Calculated properties

[r2SCAN meta-GGA] orthorhombic Ni2 P4 Sr1 (space group Fddd, #70): interband ε2 at 3 eV = 12, interband ε2 at 5 eV = 7.7
[r2SCAN+U] tetragonal O6 Ta2 V1 (space group P4₂/mnm, #136), Ta–V exchange defect, charge: 0: formation energy of a close antisite pair = 0.79 eV
[r2SCAN+rVV10] WTa2Se6 (space group P-6m2): density = 8.397 g cm⁻³, average nearest-neighbor distance = 2.576 Å, lattice constant a = 3.406 Å, length of lattice vector c = 20.06 Å, average Ta-site bond length (6 nearest neighbors) = 2.586 Å
[r2SCAN meta-GGA] tetragonal Ag2 Al1 Ca5 (space group I4/mcm, #140): Bader volume averaged over Ca sites = 17.8 Å³, Bader volume averaged over Ag sites = 41.6 Å³, Bader volume averaged over Al sites = 66.7 Å³